First-principles data

ferric oxide [P3₁21, No. 152] / DFT (PBE) / volume of the conventional unit cell 217.1 Å³ / number of formula units Z 3 / volume per atom 14.47 Å³
Al₄PAs₃ [Pmm2, No. 25] / GFN1-xTB (tight binding) / volume of the conventional unit cell 172.3 Å³ / number of formula units Z 1